1. C6H14F2MoN2O4 (C2/c): r2SCAN+rVV10 hole effective mass mh* at 2° from the (100) normal 6.3 m_0, hole effective mass along the b axis 11 m_0, hole effective mass at 2° from the c axis 30 m_0
2. AlSiTe₃ (#162): r2SCAN+rVV10 ab-plane hole mass 0.42 m_0, effective mass of holes in the c direction 1.4 m_0
3. Gd(NO₃)₃·6H₂O (#2): r2SCAN+rVV10 mh* at 3° from [11̄0] 15 m_0
4. CaIn₂I₄ (#12): r2SCAN+rVV10 hole effective mass mh* at 11° from the (100) normal 1.3 m_0, hole effective mass at 11° from the c axis 1.8 m_0, hole effective mass along the b axis 1.9 m_0
5. Sr₂AgBiO₆ (#14): r2SCAN hole effective mass along the b axis 3.4 m_0, mh* (10° from a) 4.2 m_0, hole eff. mass (10° from ab-plane normal) 12 m_0
6. C6H12O4S (P21): r2SCAN+rVV10 mh* (2° from a) 3.3 m_0, hole effective mass along the b axis 4.5 m_0
7. NbAsO₄ (#52): r2SCAN hole eff. mass (a direction) 2.5 m_0, effective mass of holes in the c direction 2.7 m_0, hole effective mass along the b axis 4.7 m_0
8. RbAgPuBr₆ (#163): r2SCAN+rVV10 ab-plane hole mass 7.3 m_0
9. CH₈N₁₀ (#2): r2SCAN+rVV10 mh* (10° from a) 6.4 m_0, mh* at 13° from [011̄] 12 m_0, mh* at 17° from [11̄1̄] 18 m_0
10. KPtAtO₆ (#149): r2SCAN ab-plane hole mass 3.3 m_0, effective mass of holes in the c direction 16 m_0
11. C₁₁H₁₇N₃O₃ (#7): r2SCAN+rVV10 hole effective mass at 14° from the c axis 2.6 m_0, hole effective mass mh* at 14° from the (100) normal 5.5 m_0